Computed values

## CoPdZn10 in C2/m
r2SCAN meta-GGA results
cell volume V: 322.3 Å³
number of atoms in the cell: 24

## Pr2CoScO6 in P2_1/c
r2SCAN meta-GGA results
cell volume V: 237.6 Å³
number of formula units Z: 2